DFT results

DFT (r2SCAN) predicts that Hf2Zr2C2SO [P2/m] has a volume of the conventional unit cell (Z = 2) of 220.9 Å³ and a volume per atom of 13.80 Å³.

DFT (PBEsol) predicts that tetragonal TiNbGe [I4/mmm, No. 139] has a volume of the conventional unit cell (Z = 4) of 198.6 Å³.

rMS-RPBEl predicts that L10 VIr has a volume of the conventional unit cell (2 atoms) of 27.18 Å³.

DFT (r2SCAN) gives trigonal ScAu3Zn2 [P-3m1, No. 164] a volume of the conventional unit cell of 102.2 Å³ and a number of formula units Z of 1.

DFT (PBEsol) predicts that trigonal Hf2N2Se [P-3m1, No. 164] has a volume of the conventional unit cell (5 atoms) of 73.05 Å³ and a volume per atom of 14.61 Å³.

DFT (r2SCAN) predicts that tetragonal RuAsO4 [I41md, No. 109] has a volume of the conventional unit cell (24 atoms) of 242.1 Å³.

DFT (r2SCAN) predicts that rhombohedral Li2HfWO6 [R3, No. 146] has a volume of the conventional unit cell (hexagonal axes) of 318.6 Å³ and a number of formula units Z of 3.

rigid-ion Morse (force field) predicts that monoclinic ordered Ge0.5Si0.5O2 [C2, No. 5] has a volume of the conventional unit cell (24 atoms) of 423.4 Å³.